Simulation summary

[DFT-r2SCAN] Sr7Ir4O19 [P-1]: number of electrons in occupied 5d states per Ir atom = 6.0, occupied Ir 5d band center relative to the valence band maximum = -5.18 eV, number of electrons in occupied 2p states per O atom = 5.0, occupied O 2p band center relative to the valence band maximum = -3.04 eV
[DFT-r2SCAN] intermetallic Hf₂Mn₃Ni [No. 166]: number of electrons in occupied 5d states per Hf atom = 3.2, barycentre of the filled part of the Hf 5d band referenced to the Fermi energy = -2.07 eV, number of electrons in occupied 3d states per Mn atom = 5.7, barycentre of the filled part of the Mn 3d band referenced to the Fermi energy = -2.32 eV, number of electrons in occupied 3d states per Ni atom = 8.8, barycentre of the filled part of the Ni 3d band referenced to the Fermi energy = -2.40 eV